Crystal & Symmetry & Functional & Remark & Result \\
\hline
Ba$_2$MoO$_3$F$_4$ & Cc & DFT (r2SCAN) & - & volume of the unit cell 626.0 Å³; number of atoms in the cell 40 \\
In$_3$GaSe$_2$S$_2$ & P3m1 & PBE+D3(BJ) & - & cell volume V 214.3 Å³; number of formula units Z 1 \\
VPt2Au & P4/mmm & DFT (r2SCAN) & - & unit cell volume 61.52 Å³; number of atoms in the cell 4 \\
PbBi$_2$O$_6$ & P-31m & r2SCAN+rVV10 & - & cell volume V 141.8 Å³; number of atoms in the cell 9 \\
Hg$_3$Al$_3$Sb$_3$SO$_2$ & Cm & r2SCAN+D3(BJ) & - & volume of the conventional unit cell (Z = 2) 634.7 Å³ \\
Heusler TmAg2In & - & PBE+U & - & cell volume (Z = 4) 350.5 Å³ \\
YbNi$_2$Sn & Pm-3m & PET-OMat-S (machine-learned potential) & - & unit cell volume (Z = 4) 269.4 Å³ \\
TaNbCo$_6$ & P-6m2 & PET-OMat-S (machine-learned potential) & - & unit-cell volume 96.30 Å³; number of formula units Z 1 \\
Sc$_4$Ru$_7$As$_6$ & Im-3m & DFT (r2SCAN) & - & unit cell volume (Z = 2) 531.4 Å³ \\
YScCu$_2$ & P4/mmm & PET-OMAD-S (machine-learned potential) & - & volume of the conventional unit cell 73.27 Å³; number of atoms in the cell 4 \\
Rb$_2$GeF$_6$ & P-3m1 & r2SCAN+rVV10 & - & unit cell volume (9 atoms) 135.7 Å³; volume per atom 15.08 Å³ \\
Ba2SrCa & Pmmm & TM & - & cell volume 213.3 Å³; number of formula units Z 1 \\
cubic CaTiO$_3$ & Pm-3m & PBEsol+U & - & unit cell volume 58.05 Å³; number of atoms in the cell 5 \\
RhCo & P-6m2 & DFT (PBE) & - & cell volume 25.66 Å³; number of formula units Z 1 \\
Ru2SiGe & P21 & MACE-MPA-0 (machine-learned potential) & - & cell volume 111.5 Å³; number of formula units Z 2 \\
ZrTeSe & P21/m & r2SCAN+rVV10 & - & cell volume 173.2 Å³; number of formula units Z 2 \\
Y$_4$PSe$_2$O & P2/m & DFT (PBEsol) & - & cell volume 163.2 Å³; number of atoms in the cell 8 \\
La2LuGa4AlO12 & Ibca & DFT (r2SCAN) & - & unit cell volume 1934 Å³; number of formula units Z 8 \\
Ga$_5$N$_2$P$_3$ & Imm2 & hybrid DFT (HSE06) & - & cell volume V (20 atoms) 326.1 Å³ \\
B1 CdS & - & DFT (r2SCAN) & - & unit cell volume (8 atoms) 162.7 Å³; volume per atom 20.34 Å³ \\
TiMn$_2$B$_6$ & R-3m & DFT (PBE) & - & volume of the conventional unit cell (hexagonal axes) 214.7 Å³; number of atoms in the cell 27 \\
MgTi4C2N3 & R-3m & DFT (r2SCAN) & - & cell volume V (hexagonal axes) 297.3 Å³; number of formula units Z 3; volume per atom 9.910 Å³ \\
Pb2HfZrO6 & P4/mmm & DFT (PBE) & - & volume of the conventional unit cell 145.0 Å³; number of formula units Z 1; volume per atom 14.50 Å³ \\
Cd$_3$SSe$_2$ & Cc & DFT (PBEsol) & - & unit-cell volume 646.1 Å³; number of formula units Z 4 \\
Ta3GeAs5 & C2 & PET-OMat-S (machine-learned potential) & - & cell volume V (18 atoms) 305.0 Å³; volume per atom 16.94 Å³ \\
LuSbO$_4$ & I4$_1$/amd & PET-MAD-S 1.6+D3(BJ) (machine-learned potential) & - & unit-cell volume (24 atoms) 335.2 Å³ \\
NaGaSeTe & R3m & r2SCAN+D3(BJ) & doubtful & volume of the unit cell (hexagonal axes) 364.3 Å³; number of atoms in the cell 12 \\
Cs$_2$InBiBr$_4$Cl$_2$ & I4/mmm & PET-OMat-S (machine-learned potential) & - & volume of the unit cell 827.9 Å³; number of atoms in the cell 20 \\
TaV$_3$SiTe$_4$ & Ama2 & DFT (PBEsol) & - & unit cell volume 947.2 Å³; number of formula units Z 4; volume per atom 26.31 Å³ \\
MnCl$_2$ & P-3m1 & rev-vdW-DF2 & not the ground state & unit cell volume 66.99 Å³; number of atoms in the cell 3 \\
ScSn7O16 & Immm & r2SCANh & - & unit cell volume 578.4 Å³; number of atoms in the cell 48 \\
Sc$_3$InGa$_2$N$_6$ & Pmmm & N12 & - & unit cell volume 128.9 Å³; number of atoms in the cell 12 \\